Computed values

Calculations on ordered In0.75Ga0.25As [#115] with PET-OMAD-S (machine-learned potential) yield an elastic stiffness c44 of 34.56 GPa, a ν (Hill average) of 0.294, an empirically predicted hardness H_V of 3.867 GPa, a longitudinal sound velocity v_l (polycrystalline) of 3.985 km/s, a transverse acoustic velocity v_T in polycrystalline form of 2.154 km/s and a θ_D^el of 239.0 K.
Calculations on beta-CoGa with LDA yield an elastic stiffness c44 of 127.3 GPa, a ν (Hill average) of 0.345, a longitudinal sound velocity v_l (polycrystalline) of 5.772 km/s, a transverse acoustic velocity v_T in polycrystalline form of 2.807 km/s and a θ_D^el of 419.8 K.
Calculations on SnSi3 [R3m] with PET-OMAD-S (machine-learned potential) yield an elastic stiffness c44 of 30.28 GPa, a ν (Hill average) of 0.287, an empirically predicted hardness H_V of 5.202 GPa, a longitudinal sound velocity v_l (polycrystalline) of 5.648 km/s, a transverse acoustic velocity v_T in polycrystalline form of 3.084 km/s and a θ_D^el of 358.7 K.
As measured, Ba (A2, Im-3m) at ambient pressure has a Poisson's ratio of 0.28 (298 K). As measured, Ba (Im-3m) at ambient pressure has a C44 of 9.5 GPa (single crystal). Calculations on bcc barium metal (at 3 GPa) with PBEsol yield an elastic stiffness c44 of 14.54 GPa and a ν (Hill average) of 0.286.